First-principles data

compound & symmetry & system & theory & EC − ED (DD-RSH-CAM) [eV] & defect acceptor level above the VBM (DD-RSH-CAM) [eV] & deepest defect level from the nearest band edge (DD-RSH-CAM) [eV] \\
\hline
alpha-Bi2O3 & P21/c & Pb on Bi's site & the study of a defect in DD-RSH-CAM (with r2SCAN's lattice and size correction) & 2.55 & 1.46 & 1.46 \\